First-principles data

Task: estimate the r²SCAN result for Fe7Co2Be3 (Immm).
Answer: maximum on-site magnetic moment 2.72 μ_B, J_s 1.86 T, modulus of the electron spin polarization P(E_F) 36 % and ferromagnetic stabilization energy relative to the lowest competing magnetic order 80 meV per magnetic atom

Task: estimate the r²SCAN result for BiAlO3 (R3m).
Answer: bulk elastic modulus 132 GPa

Task: estimate the PET-MAD-S 1.6 (machine-learned potential) result for Pb5SnTe6 (C2/m).
Answer: Hill shear modulus 20.26 GPa, E_VRH 51.70 GPa, Poisson's ratio from the Hill-averaged bulk and shear moduli 0.276, polycrystalline longitudinal sound velocity 2.924 km s⁻¹, isotropic aggregate V_S 1.627 km s⁻¹ and Debye temperature from elastic constants 165.4 K

Q: What does r2SCAN with HSE06 band edges give for nitrogen substituting for oxygen (NO) in BaGeTeO6 (P312)?
A: The number of unpaired spins in charge state +1 is 2, the number of unpaired spins in charge state 0 is 1 and the number of unpaired spins in charge state -1 is 0.00.

Q: What does MACE-MPA-0 (machine-learned potential) give for LiPr2S3H (Immm) (remark: without LO-TO splitting)?
A: The ω_max(Γ) is 878 cm⁻¹.

Task: estimate the r2SCAN+rVV10 result for BiCdInCl6 (P-31c).
Answer: energy above hull (E_hull) 82 meV per atom, cohesive energy E_c 2.83 eV/atom, density ρ 3.91 g/cm^3 and formation enthalpy with spin-orbit coupling -1.175 eV/atom

Q: What does PBEsol give for antiperovskite Sc3InN (Pm-3m) (under uniaxial strain of -3.6% in the [110] direction)?
A: The wavenumber of the lowest-lying optical phonon at the Brillouin zone centre (negative if imaginary) is 149.2 cm⁻¹.

Task: estimate the r²SCAN result for the Cu 2p XPS peak of BaCu2SnS4 (P3121) (reference: copper, in space group 225).
Answer: core-electron binding energy (CEBE) measured from the VB top 932.25 eV, XPS binding energy shift -0.45 eV, core-level binding energy shift due to initial-state effects -1.44 eV and final-state contribution to the core-level shift 1.00 eV

Task: estimate the r²SCAN result for SnAs2 (C2/m).
Answer: cell volume per atom 27.1 A^3/atom

Task: estimate the HSE06 result for a random alloy of Sr2Mg0.25Ca0.75WO6 (I4/m) (remark: The cell didn't keep the structure that is given, since the atoms of one kind of site moved 0.35 Å together, so its values are those of a distorted form).
Answer: bandgap calculated with spin–orbit coupling (SOC) 4.58 eV and theoretical minimum direct band gap 4.63 eV

Q: What does r²SCAN give for ZrSiAs2 (Pm)?
A: The real permittivity ε′ at 633 nm is 22 and the imaginary part of the relative permittivity at 633 nm is 16.

Q: What does r²SCAN give for Sc2PtAl4Si2 (I4/mmm)?
A: The theoretical electronic band gap is 0.00 eV.

Q: What does r²SCAN give for Zn2SeS (P3m1) (at 300 K)?
A: The third-order anharmonic force in classically sampled thermal configurations as a percent of the harmonic force is 21, the percent 4-phonon contribution to τ⁻¹ of heat-carrying phonons is 14 and the percentage of κ_lat carried by phonon coherences is 0.00.

Task: estimate the r²SCAN result for Sc2MgGa (P4/mmm).
Answer: cell volume per atom 20.4 A^3/atom

Task: estimate the r2SCAN+SOC result for WPd2(100) surface (Immm) (5.5 Å thick film).
Answer: WF 4.71 eV

Q: What does PBEsol give for ZrCd (P4/nmm)?
A: The mean density of states in a window of roughly ±0.2 eV centred on E_F is 0.695 states/eV per atom and the avg. Fermi velocity v_F is 4.042 10⁵ m/s.